HSE06 hybrid DFT gives rock-salt HfN (Fm-3m) (remark: doubtful) an energy relative to the P63/mmc structure of -3.48 meV/atom.